Calculated properties

| compound | space group | functional | result |
|---|---|---|---|
| ZnCdSe2 | #115 | hybrid DFT (HSE06) | conventional cell volume 103.8 Å³; number of formula units Z 1 |
| BiMn2CuSe4 | #8 | DFT (PBEsol) | volume of the conventional unit cell (16 atoms) 382.6 Å³; volume per atom 23.91 Å³ |
| Al2InSc2N5 | #2 | DFT (r2SCAN) | unit cell volume 211.1 Å³; number of formula units Z 2 |
| YH3O3 | #176 | DFT (LDA) | unit cell volume 112.5 Å³; number of atoms in the cell 14; volume per atom 8.036 Å³ |
| FeSi-type RuGe | - | BEEF-vdW | volume of the conventional unit cell 117.9 Å³; number of atoms in the cell 8 |
| Th4SiAs3 | #13 | r²SCAN+rVV10 | unit cell volume (Z = 2) 434.1 Å³; volume per atom 27.13 Å³ |
| MnCoO3 | #12 | DFT (r2SCAN) | unit-cell volume 203.8 Å³; number of formula units Z 4; volume per atom 10.19 Å³ |
| CrCa2SbO6 | #12 | DFT (PBEsol) | unit cell volume 228.8 Å³; number of atoms in the cell 20 |